Simulation summary

When orthorhombic RbLuHgS3 (Cmcm) is calculated with r2SCAN+rVV10, the E above hull is 46 meV per atom, the cohesive energy Ec is 4.02 eV per atom, the density ρ is 5.96 g/cm³ and the formation energy per atom including spin-orbit coupling is -1.461 eV per atom.

When Rb3Ag2ZnF9 (P-3m1) is calculated with r2SCAN meta-GGA, the E above hull is 9 meV per atom, the cohesive energy Ec is 3.47 eV per atom and the density ρ is 5.03 g/cm³.

We ran r2SCAN+rVV10 on CsRb3K4I8 (R-3m) and found that its E above hull is 10 meV per atom, its cohesive energy Ec is 2.86 eV per atom, its density ρ is 3.47 g/cm³ and its formation energy per atom including spin-orbit coupling is -1.689 eV per atom.

When tetragonal MgFe(SeO4)2 (I-4m2) is calculated with r2SCAN+U, the E above hull is 132 meV per atom and the density ρ is 4.34 g/cm³.

As measured, BaSe (Fm-3m) has a cohesive energy of 800 kJ/mol (heats of formation) and a density of 5.02 g/cm³ (cubic, 298 K). When rock-salt BaSe (Fm-3m) is calculated with r2SCAN+rVV10, the E above hull is 0.0 meV per atom, the cohesive energy Ec is 4.86 eV per atom and the density ρ is 4.98 g/cm³.

We ran r2SCAN+U on monoclinic Co5(HPO4)2(PO4)2·4H2O (C2/c) and found that its E above hull is 0.0 meV per atom and its density ρ is 3.49 g/cm³.

We ran r2SCAN+U on Ca2ZnPuO6 (P21/c) and found that its E above hull is 55 meV per atom and its density ρ is 6.36 g/cm³.

As measured, SrSiO3 (hexagonal SrSiO3) has a density of 3.65 g/cm³ (single crystal). When orthorhombic strontium metasilicate (P212121) is calculated with r2SCAN meta-GGA, the E above hull is 45 meV per atom, the cohesive energy Ec is 6.22 eV per atom and the density ρ is 3.82 g/cm³.

We ran r2SCAN meta-GGA on triclinic Ca2ZrTiSi2O10 (P-1) and found that its E above hull is 10 meV per atom, its cohesive energy Ec is 6.64 eV per atom and its density ρ is 3.73 g/cm³.

We ran r2SCAN+rVV10 on monoclinic Li3LuBr6 (C2/c) and found that its E above hull is 3 meV per atom, its cohesive energy Ec is 3.70 eV per atom and its density ρ is 4.49 g/cm³.

We ran r2SCAN+rVV10 on orthorhombic Ba2HOBr (Cmme) and found that its E above hull is 0.0 meV per atom, its cohesive energy Ec is 4.37 eV per atom and its density ρ is 4.80 g/cm³.

We ran r2SCAN+U on tetragonal Ra2MnTaO6 (I4/mmm) and found that its E above hull is 29 meV per atom, its density ρ is 9.20 g/cm³ and its formation energy per atom including spin-orbit coupling is -2.967 eV per atom.

When tetragonal NaLiPdF6 (P42nm) is calculated with r2SCAN meta-GGA, the E above hull is 23 meV per atom, the cohesive energy Ec is 3.59 eV per atom and the density ρ is 3.78 g/cm³.

When TiRuRhAl (F-43m) is calculated with r2SCAN meta-GGA, the E above hull is 0.0 meV per atom, the cohesive energy Ec is 6.06 eV per atom and the density ρ is 8.37 g/cm³.

When CuZn2TeO6 (P21/c) is calculated with r2SCAN meta-GGA, the E above hull is 33 meV per atom, the cohesive energy Ec is 3.86 eV per atom, the density ρ is 6.48 g/cm³ and the formation energy per atom including spin-orbit coupling is -1.234 eV per atom.

When Na3YBi2S6 (C2/m) is calculated with r2SCAN meta-GGA, the E above hull is 0.0 meV per atom, the cohesive energy Ec is 3.77 eV per atom, the density ρ is 4.52 g/cm³ and the formation energy per atom including spin-orbit coupling is -1.239 eV per atom.